PBEsol+DMFT run on Cu1 Ni3 (C2/m) finished: Sommerfeld parameter γ = 56.56 mJ/(mol K²)
PBEsol+DMFT run on Mo1 Se4 V1 (P6̄m2), with the lattice vectors of MoVS₄ finished: Sommerfeld parameter γ = 12.564 mJ/(mol K²)
PBEsol+DMFT run on Fe3 Pt3 V2 (Pmmm) finished: Sommerfeld parameter γ = 57.912 mJ/(mol K²)
PBEsol+DMFT run on Au1 Cu1 Ni2 S8 (C2/m) finished: Sommerfeld parameter γ = 15.60 mJ/(mol K²)
PBEsol+DMFT run on Fe1 Mn1 S2 (P4̄m2), -1% biaxial strain parallel to (001) (remark: not the ground state) finished: Sommerfeld parameter γ = 41.64 mJ/(mol K²)
PBEsol+DMFT run on Ni1 P1 Zn1 (I4/mmm) finished: Sommerfeld parameter γ = 1.734 mJ/(mol K²)
PBEsol+DMFT run on Ti₂InN MAX phase finished: Sommerfeld parameter γ = 6.832 mJ/(mol K²)
PBEsol+DMFT run on Co4 Ni1(001) slab (Immm), 12.2 Å thin film finished: Sommerfeld parameter γ = 82.25 mJ/(mol K²)
PBEsol+DMFT run on B2 Co2 Hf1 (I4/mmm) finished: Sommerfeld parameter γ = 4.620 mJ/(mol K²)
PBEsol+DMFT run on Al6 Co1 Ni2 Pt3 (Pm), with the lattice vectors of CoNi₂Cu₃Al₆ finished: Sommerfeld parameter γ = 17.58 mJ/(mol K²)
PBEsol+DMFT run on Co3 Ta4 (P6/mmm) finished: Sommerfeld parameter γ = 18.123 mJ/(mol K²)
PBEsol+DMFT run on Al1 Co1 Nb1 Pt1 (F4̄3m) finished: Sommerfeld parameter γ = 38.032 mJ/(mol K²)
PBEsol+DMFT run on Al1 Ir1 Mg1 Rh1 (F4̄3m), +1% biaxial strain parallel to (001) finished: Sommerfeld parameter γ = 2.580 mJ/(mol K²)
PBEsol+DMFT run on Ag1 Ni4 Zr1 (F4̄3m), -1.2% biaxial strain parallel to (001) finished: Sommerfeld parameter γ = 13.572 mJ/(mol K²)
PBEsol+DMFT run on Ag1 In2 Ni2 Pd3 (R3m) finished: Sommerfeld parameter γ = 20.696 mJ/(mol K²)
PBEsol+DMFT run on Ir4 Ru1 (R3̄m) finished: Sommerfeld parameter γ = 11.355 mJ/(mol K²)
PBEsol+DMFT run on VPdS2 (P-6m2), (11-20) surface, 4.6 Å film finished: Sommerfeld parameter γ = 12.276 mJ/(mol K²)
PBEsol+DMFT run on Ba1 Ru2 Sb2 (I4/mmm) finished: Sommerfeld parameter γ = 4.535 mJ/(mol K²)
PBEsol+DMFT run on ordered Ta₀.₅Nb₀.₅Co₂ (F4̄3m), superlattice with 1/1 periodicity finished: Sommerfeld parameter γ = 16.278 mJ/(mol K²)
PBEsol+DMFT run on CrRu3Al2 (Cmmm) finished: Sommerfeld parameter γ = 14.280 mJ/(mol K²)
PBEsol+DMFT run on MgScRhPt (P4/nmm) finished: Sommerfeld parameter γ = 3.832 mJ/(mol K²)
PBEsol+DMFT run on Co3Pd (Pmmn) finished: Sommerfeld parameter γ = 103.80 mJ/(mol K²)
PBEsol+DMFT run on CoN (F-43m), -4.5% uniaxial strain along [110] finished: Sommerfeld parameter γ = 4.966 mJ/(mol K²)
PBEsol+DMFT run on Pt2Pd6AsP (Cm) finished: Sommerfeld parameter γ = 9.44 mJ/(mol K²)